Computed values

Calculations on a two-dimensional crystal of Zn<sub>2</sub>PI (No. 160) (3-layer) with PBE+D3(BJ) yield a cleavage energy of 0.34 J/m².

Calculations on a sheet of In2Te5 (Cmc21) (1 layer) with PET-MAD-S 1.6+D3(BJ) (machine-learned potential) yield a cleavage energy of 0.31 J/m².